Calculated properties

DFT-r2SCAN predicts that Mn2Pd3 [Cmmm] has a r2SCAN saturation magnetization μ_0M_s of 0.00 T.
PBEsol+D3 gives C1 Se2 [P4$_{2}$/mnm, No. 136] (+2.25% shear strain between [110] and [001]) a calculated E$_{g}$^dir of 2.074 eV.
DFT-r2SCAN gives Sr2Cu4AlGe3 [P-4m2] an unscreened Drude plasma energy of 5.35 eV, a smallest principal Drude plasma energy ħω_p of 4.76 eV, an energy of the lowest plasmon mode of 13.77 eV, a −ε$_{1}$/ε$_{2}$ at 633 nm of 0.54, an absorptance averaged over the solar spectrum in the opaque limit of 38 % and a visible light transmission (VLT) through a 10 nm film of 39 %.
DFT-r2SCAN predicts that La1 Mg1 Ni2 [Pnma, No. 62] has an abs. cross section per particle volume (small sphere in water, 400–700 nm) of 16 μm²/μm³ and an abs. cross section per particle volume (small sphere in water, 700–1350 nm) of 4.5 μm²/μm³.